{"compound": "Sc3Cd2In", "space_group": "P4/mmm", "method": "r2SCAN", "lattice constant a [Å]": 3.530, "lattice constant c [Å]": 10.62, "density [g/cm³]": 5.955, "mean distance to the nearest neighbour [Å]": 3.053, "shortest distance from Cd to its first shell of neighbours [Å]": 3.039, "longest distance from Cd to its first shell of neighbours [Å]": 3.060}
{"compound": "AsTeCl", "space_group": "P3m1", "method": "r²SCAN+rVV10", "mean on site force constant (As) [N/m]": 102, "mean on site force constant (Te) [N/m]": 109, "mean on site force constant (Cl) [N/m]": 34}